Calculated properties

galena (PbS) in Fm3̄m
functional: DFT-LDA
unit cell volume (8 atoms): 200.6 Å³

O8 Si3 Zr1 in Fmm2
functional: SevenNet-l3i5 (machine-learned potential)
cell volume (48 atoms): 1008 Å³

C2 Ga1 P1 Ti4 in P6̄m2
functional: BLYP
volume of the unit cell (8 atoms): 110.4 Å³

Au2 Ca1 Mg2 in I4/mmm
functional: DFT-LDA
conventional cell volume: 210.7 Å³
number of formula units Z: 2

Zr2TaC3 in P-3m1
functional: DFT (r2SCAN)
volume of the conventional unit cell: 73.98 Å³
number of formula units Z: 1
volume per atom: 12.33 Å³

Ba2 O6 Pd1 W1 in I4/m
functional: DFT (r2SCAN)
unit cell volume: 287.0 Å³
number of formula units Z: 2

PdO2F in C2221
functional: vdW-DF-C09
volume of the conventional unit cell (16 atoms): 179.9 Å³

Bi4 O9 Y2 in C2/m
functional: DFT (r2SCAN)
unit cell volume: 465.1 Å³
number of atoms in the cell: 30
volume per atom: 15.50 Å³